DFT results

C13H16N4O3 [P-1, triclinic]; r²SCAN+rVV10; K/G: 2.57; longitudinal sound velocity vL: 4.12 km s⁻¹; transverse sound velocity: 2.08 km s⁻¹; Debye sound velocity vD: 2.34 km s⁻¹; θ_Debye: 336 K; minimum lattice thermal conductivity: 1.1 W/m-K
Nb4AuIn [Cmmm, orthorhombic]; r2SCAN meta-GGA; hyperbolic bandwidth: 0.00 eV; ⟨ε2^inter⟩ (800–2500 nm): 41
ThPu2Se3 [C2/m, monoclinic]; r²SCAN+rVV10; closest Pu–Se contact distance: 2.92 angstrom; closest Th–Se contact distance: 2.97 angstrom
LaMn4Am3O12 [Pm, monoclinic]; r²SCAN+U; electric field gradient Vzz at La: 14.2 ×10²¹ V/m²; electric field gradient asymmetry η at the lanthanum nucleus: 0.42; magnitude of e²qQ/h at the La site: 70.6 MHz; highest La NQR frequency: 14.9 MHz